- Ag3SiS4 (Pmn21): r2SCAN meta-GGA volume of the conventional unit cell (Z = 2) 344.6 Å³
- Al₄BGaP₆ (P3m1): r2SCAN meta-GGA unit cell volume 228.3 Å³, number of atoms in the cell 12
- ordered Mg₀.₅Zn₀.₅Se (Pm): PET-OMat-S+D3(BJ) (machine-learned potential) unit cell volume (16 atoms) 388.4 Å³
- CoFe₁₅ (Pm3̄m): EAM (force field) cell volume 187.3 Å³, number of atoms in the cell 16
- ordered In₀.₅Ga₀.₂₅Al₀.₂₅As (R3m): GGA-PBEsol unit cell volume (hexagonal axes) 609.7 Å³, number of atoms in the cell 24
- C₁₀H₄Cl₂N₄Te₄ (P2₁/c): PET-OMat-S+D3(BJ) (machine-learned potential) (remark: doubtful: it relaxed to a cell whose proportions differ from the given one's by over 8%) volume of the conventional unit cell (Z = 2) 709.5 Å³
- CoIrMo₄TaW (Pmm2): MACE-MPA-0 (machine-learned potential) unit-cell volume (Z = 1) 122.4 Å³
- PdV₈ (I4/mmm): PET-OMAD-S (machine-learned potential) unit cell volume 236.1 Å³, number of formula units Z 2
- ordered Hf₀.₇₅Zr₀.₂₅C (Pm3̄m): HSE03 unit cell volume 100.9 Å³, number of atoms in the cell 8
- HgMgO₂ (P3m1): r2SCAN meta-GGA cell volume V 57.54 Å³, number of formula units Z 1
- O₄PbSr₃ (Pm3̄m): r2SCAN meta-GGA unit cell volume 138.4 Å³, number of atoms in the cell 8, volume per atom 17.30 Å³
- Bi₂CdO₂Se₂ (P4₂/nmc): r²SCAN+rVV10 unit-cell volume 288.1 Å³, number of formula units Z 2
- CSi₃ (R3m): GGA-PBE unit cell volume (hexagonal axes, 12 atoms) 177.9 Å³
- AlCrNb (Amm2): DFT-LDA unit cell volume (Z = 8) 338.4 Å³
- O₆PdPt₂Sr (Cmmm): SevenNet-0 (machine-learned potential) unit cell volume 257.4 Å³, number of atoms in the cell 20, volume per atom 12.87 Å³
- WTiMo2S8 (Pmm2): rev-vdW-DF2 volume of the unit cell (12 atoms) 216.2 Å³
- C14 Os₂Y: GGA-PBE unit cell volume 217.3 Å³, number of atoms in the cell 12, volume per atom 18.11 Å³
- Co₃FeGa₄ (Im3̄m): OFR2 unit cell volume (16 atoms) 183.0 Å³
- Sc3Pd2Zn3Ga (P-6): r2SCAN meta-GGA unit cell volume (9 atoms) 154.4 Å³
- Zn2MnNpO6 (R-3): r²SCAN+U volume of the unit cell (hexagonal axes) 360.0 Å³, number of formula units Z 3
- KAgCl3 (P21/c): HSEsol conventional cell volume 510.6 Å³, number of atoms in the cell 20
- Hf3Se3S2Te (P1): r²SCAN+rVV10 unit-cell volume 230.9 Å³, number of formula units Z 1, volume per atom 25.66 Å³
- KTe₂Y (R3̄m): LAK unit cell volume (hexagonal axes, 12 atoms) 442.0 Å³
- AsHgNaRu (P4/nmm): GGA-PBEsol unit-cell volume (8 atoms) 168.3 Å³
- LaN₂OTa (Fmmm): GGA-PBEsol volume of the unit cell (Z = 8) 516.8 Å³
- BrCuK₂ (Cmcm): HSE06 hybrid DFT conventional cell volume 588.9 Å³, number of formula units Z 4
- BiRh₃S₆ (P2/c): r²SCAN+rVV10 unit cell volume (Z = 4) 732.8 Å³
- F₁₂LuMnNaSc₂ (P3): r2SCAN meta-GGA unit-cell volume 190.4 Å³, number of formula units Z 1, volume per atom 11.20 Å³
- O₂PbSeV (P4/mmm): GGA-PBEsol unit cell volume (5 atoms) 77.06 Å³
- Cl₆RuZr (P31m): DFT-LDA cell volume 180.6 Å³, number of atoms in the cell 8
- AgAl₂LiSe₄ (I4̄): PET-MAD-S 1.6 (machine-learned potential) cell volume (Z = 2) 382.9 Å³
- AuCuPtSc (Pmmm): PET-OMat-S (machine-learned potential) unit cell volume 65.09 Å³, number of formula units Z 1